DFT results

| compound | space group | functional | unit cell volume (8 atoms) [Å³] |
|---|---|---|---|
| YLiO2 | P63/mmc | HSE06 hybrid DFT | 119.3 |